crystal & space group & method & remark & total spin moment per formula unit [μB] \\
\hline
rock-salt ThN & Fm-3m, no. 225 & r2SCAN+rVV10 & - & 0.00 \\
Co1 O3 Rh1 & Pna2_1, no. 33 & r²SCAN & - & 0.00 \\
C7 Sc6 Zr2 & Fm-3m, no. 225 & r²SCAN & - & 0.00 \\
Co1 Fe3 Pt4 & I4/mmm, no. 139 & r²SCAN & not the ground state; doubtful: the cells may be in different spin or electronic states, so their differences needn't come from the stated change & 10.89 \\
C20H12N4NiS8 & P-1, no. 2 & LDA & other calculations of this phase find no net moment & 0.61 \\
La6FeTe8 & I-4 & r2SCAN+rVV10 & - & 0.00 \\
C28H28N2Ni2O14 & P-1, no. 2 & r2SCAN+rVV10 & - & 0.00 \\
Ag3NiCl8 & R-3 & r2SCAN+U & - & 0.00 \\